DFT results

At the r²SCAN+rVV10 level, Fm-3m Pd(100) on Pnma BeAl2O4(100) shows a shortest interatomic distance across the interface of 2.20 angstrom and an interfacial dipole energy of 0.348 eV.

According to r²SCAN+rVV10, the Ho (10-10)/LiF (100) interface has a shortest interatomic distance across the interface of 2.33 angstrom and an interfacial dipole energy of 1.99 eV.